Computed values

When a La_Hf-Y_Hf pair in monoclinic hafnia is calculated with DFT-HSE06 (remark: the host may rearrange around La_Hf–Y_Hf(0)), the metastable (0/−) CTL above the VBM is 1.31 eV and the metastable (0/−) CTL below the CBM is 4.37 eV.